First-principles data

Sc4Ru7As6 (space group Im-3m) by r2SCAN meta-GGA → magnon bandwidth 111 meV
Y2TaIr3 (space group P6_3/mmc) by r2SCAN meta-GGA → colour CIELAB (L*) 77, colour CIELAB (a*) 2, colour CIELAB (b*) 2, colour CIELAB (C*) 3
V5Mo4Zn (space group P4/mmm) by r2SCAN meta-GGA → volume 14.2 Å³ per atom
amorphous O63.64La18.18Hf18.18, chlorine at an interstitial site (Cl_i) by HSE06 hybrid DFT (remark: this method missed its lab check; a learned potential made the glass) → standard deviation over sites of the vertical level above valence band (charge 0 to -1) 0.27 eV